Calculated properties

Calculations on hexagonal Rh$_{6}$PbAs$_{4}$ in P$\bar{6}$m2 with DFT-PBE yield a unit cell volume (Z = 1) of 177.0 Å³.
Calculations on monoclinic Cu$_{2}$GeSb$_{2}$S$_{6}$ in Cm with optB86b-vdW yield a unit cell volume (44 atoms) of 1047 Å³.
With rVV10, we obtain for TaVSn2Se8 in P-1 a cell volume (12 atoms) of 300.4 Å³.
Calculations on tetragonal NaInTe$_{2}$ in I4/mcm with r2SCAN+rVV10 yield a unit cell volume (Z = 4) of 493.4 Å³.
With PBE+D3(BJ), we obtain for Cd5Se2Te3 in R3m a unit-cell volume (hexagonal axes) of 966.7 Å³ and a number of formula units Z of 3.
Calculations on hexagonal Ta$_{2}$CrN$_{3}$ in P$\bar{6}$2m with LAK yield a unit-cell volume (Z = 1) of 66.84 Å³.
Calculations on Tl4Fe3Cl12 in I4/mmm with r2SCAN+U+rVV10 yield a unit cell volume of 943.2 Å³ and a number of atoms in the cell of 38.
With PET-OMat-S (machine-learned potential), we obtain for orthorhombic MgZnTe$_{2}$ in Pmc2$_{1}$ a cell volume (8 atoms) of 256.7 Å³.
Calculations on NaScZn4P4 in P2/m with DFT-PBEsol yield a cell volume of 173.2 Å³ and a number of formula units Z of 1.
Calculations on Cs2Nb2Se5S in P21 with r2SCAN+rVV10 yield a unit cell volume of 596.2 Å³ and a number of formula units Z of 2.
With DFT-r2SCAN, we obtain for orthorhombic Hf$_{4}$Si$_{5}$Se in Cmcm a unit-cell volume (40 atoms) of 682.8 Å³ and a volume per atom of 17.07 Å³.
Calculations on Nb2C in Pnma with PET-OMat (a learned potential that was trained on PBE), at its own relaxed structure and not DFT's yield a unit cell volume (Z = 4) of 171.2 Å³.